Calculated properties

RbPb2CeCl8 in P2/m
functional: r2SCAN+U
site moments (Ce): 0.99 μB

RbCuScBr6 in P1, No. 1
functional: r2SCAN+rVV10
energy above hull: 52 meV/atom
cohesive energy: 3.43 eV/atom
density: 3.95 g/cm³

La4CoIn3 in P4/mmm, No. 123
functional: DFT-r2SCAN
states at the Fermi level: 0.56 per eV per atom

Ti3PdPt2Si3 in P3m1, No. 156
functional: MACE-MPA-0 (machine-learned potential)
remark: without LO-TO splitting
highest zone-center phonon frequency: 277 cm⁻¹

Rb2PbCd2Te4 in C2/m, No. 12
functional: PET-MAD-S 1.6 (machine-learned potential)
lowest optical phonon at the zone centre (negative if imaginary): 31.40 cm⁻¹

In in place of Si at the interface of NiSi(101) on Si(111), 1.95×10¹⁴ per cm²
functional: DFT-r2SCAN
remark: an idealized interface; this method failed its lab check
electron barrier: 0.49 eV
hole barrier: 0.29 eV

Y2MgZn7 in P-4m2
functional: DFT-r2SCAN
states at the Fermi level per eV per atom of its element (Y 4d): 1.35
states at the Fermi level per eV per atom of its element (Zn 3d): 0.011

NaRhZrO4 in Imma, No. 74, N at the O position (N_O), 8h position, fractional coordinates 0, 0.05, 0.25
functional: DD-RSH-CAM
transition level above valence band (+1/0): 0.60 eV
transition level below conduction band (+1/0): 4.13 eV
transition level above valence band (0/-1): 2.65 eV
transition level below conduction band (0/-1): 2.08 eV

Hf2TiNbN in P4/mmm, No. 123
functional: DFT-r2SCAN
interband ε2 (3 eV): 16
interband ε2 (5 eV): 7.8

Mg2ZnSeS2 in Cmc21
functional: DFT-r2SCAN
density: 3.13 g/cm³
energy above competing phases: 36 meV/atom
cohesive energy: 3.59 eV/atom

ZrNb2Ga2 in P4/mbm, No. 127
functional: DFT-r2SCAN
interband ε2 (3 eV): 16
interband ε2 (5 eV): 10

Ti4Ta2Sn3C3 in C2/c
functional: DFT-r2SCAN
formation energy: -0.68 eV per atom

Nb4VB6 in Cmmm, No. 65
functional: DFT-r2SCAN
magnetisation: 0.007 T
spin polarisation at Fermi level: 1 %

Sr2NiIn2Sn4 in I4/mmm, No. 139, 119Sn Mössbauer parameters
functional: DFT-r2SCAN
isomer shift against CaSnO3 or SnO2 (Sn): 2.38 mm/s
quadrupole splitting (Sn): 0.43 mm/s
field gradient Vzz (Sn): -4.96 ×10²¹ V/m²
field gradient's asymmetry (Sn): 0.52

NaAl(SO4)2 in C2/m
functional: DFT-r2SCAN
formation energy: -2.01 eV per atom

PdF2 in Pbca, No. 61
functional: DFT-r2SCAN
electron mass within layers: 3.9 m_e
electron density of states mass: 7.8 m_e
effective density of conduction states at 300 K: 5.5e+20 per cm³
distance to the next conduction band: 0.00 eV
hole mass: 4.0 m_e
hole mass within layers: 4.2 m_e